Computed values

crystal & symmetry & method & result \\
\hline
Cr12IrRh3 & Fm-3, #202 & r2SCAN meta-GGA & cell volume V 774.1 Å³; number of formula units Z 4 \\
CePd2Al7In & Cm, #8 & DFT (PBEsol) & cell volume V 395.7 Å³; number of formula units Z 2 \\
CuHP2O6 & R32, #155 & MACE-MPA-0 (machine-learned potential) & cell volume V (hexagonal axes, 30 atoms) 239.2 Å³; volume per atom 7.972 Å³ \\
Li3AgTe & P6_3/m, #176 & r2SCAN meta-GGA & cell volume V (Z = 2) 225.2 Å³; volume per atom 22.52 Å³ \\